r2SCAN with spin–orbit coupling predicts that the copper manganese selenide Cu3MnSe4 (No. 121) has a magnetocrystalline anisotropy constant of -0.14 MJ/m³, an E_MCA of -0.15 meV per magnetic atom and a spin magnetization μ₀M of 0.16 T.

r²SCAN predicts that the Ba-Mg-Sn compound BaMg4Sn8 (No. 139) has an elastic modulus c11 of 53.0 GPa, an elastic modulus c12 of 43.2 GPa, an elastic modulus c13 of 35.7 GPa, an elastic modulus c33 of 59.6 GPa, an elastic modulus c44 of 2.6 GPa and an elastic modulus c66 of 9.1 GPa.

r²SCAN gives the yttrium iridium indium silicide Y2Ir5InSi2 (No. 127) an EFG Vzz (Y) of -2.92 ×10²¹ V/m², an asymmetry parameter of the electric field gradient at Y of 0.80, an EFG Vzz (In) of 4.00 ×10²¹ V/m², an asymmetry parameter of the electric field gradient at In of 0.00, a magnitude of e²qQ/h at the In site of 74.6 MHz and a max. NQR freq. (In) of 12.4 MHz.

HSE06 gives Zr4C2NO (No. 10) a density of states within about 0.4 eV of the Fermi energy of 0.232 states/eV per atom.

LDA gives LuAgSSe (No. 166) an average volume per atom of 21.0 Å^3/atom.

BEEF-vdW against the same mixture relaxed again gives the Li-Rh-Al compound LiRh2Al (No. 225) (compare: mixture) a BEEF-vdW energy relative to the mixture of competing phases of 12 meV atom⁻¹.

r²SCAN gives the Mg-Ag-Ga compound Mg2Ag2Ga3 (No. 12) an EFG Vzz (Mg) of -0.41 ×10²¹ V/m², an asymmetry parameter of the electric field gradient at Mg of 0.24, a magnitude of e²qQ/h at the Mg site of 1.99 MHz, a max. NQR freq. (Mg) of 0.590 MHz, an EFG Vzz (Ag) of 4.53 ×10²¹ V/m² and an asymmetry parameter of the electric field gradient at Ag of 0.16.

r²SCAN gives the barium praseodymium osmium oxide Ba2PrOsO6 (No. 12) a formation energy of -2.64 eV atom⁻¹.

r²SCAN predicts that Sc2OSe2 (No. 12) (calculated at 300 K) has a phonon thermal conductivity along the a axis of 5.9 W/m·K, a lattice thermal conductivity along [010] of 11 W/m·K and a κL,c of 4.3 W/m·K.

r²SCAN gives Ca2NiRh3Ge4 (P-4m2) a mean Ca Bader volume of 13.3 Å3, a mean Ni Bader volume of 15.0 Å3, a mean Rh Bader volume of 21.3 Å3 and a mean Ge Bader volume of 17.5 Å3.

HSE06 with spin–orbit coupling gives Tl2PbZrSe4 (C2/c) a thermopower S (undoped, T = 600 K) of 71 μV/K and a thermopower S (undoped, T = 900 K) of 79 μV/K.

PET-OMat-S (machine-learned potential) gives the Y-Ag-Mg compound Y2AgMg (No. 225) a shear modulus (VRH average) of 22.28 GPa, a Young's modulus E in the Hill approximation of 58.24 GPa, an elastic stiffness coefficient c11 of 68.27 GPa, an elastic stiffness coefficient c12 of 41.22 GPa, an elastic stiffness coefficient c44 of 31.14 GPa and a highest zone-center phonon frequency of the computed cell of 221.0 cm-1.

r²SCAN predicts that the Y-Co-Ru-Ga compound Y2CoRuGa (No. 44) has a bulk modulus of 96 GPa.

r²SCAN predicts that the La-Co-Bi compound La6Co2Bi (No. 71) has an average volume per atom of 30.1 Å^3/atom.

PBEsol predicts that the Ti-In compound Ti5In2 (No. 12) has a density of states within about 0.2 eV of the Fermi energy of 1.051 states/eV per atom.

r²SCAN predicts that Y4Ta2Ge3C3 (No. 15) has a formation energy of -0.73 eV atom⁻¹.